DFT results

## TaOS [Cmmm]
PET-OMat-S (machine-learned potential) results
volume of the unit cell: 186.8 Å³
number of formula units Z: 4

## TaTiSi2P2 [P4mm]
BEEF-vdW results
unit cell volume: 89.53 Å³
number of formula units Z: 1